DFT results

crystal	system	functional	median free path (heat carriers) [nm]	median speed (heat carriers) [km/s]	median lifetime (heat carriers) [ps]
colquiriite-type LiSrAlF6	absolute temperature 300 K	r2SCAN	17	3.5	4.6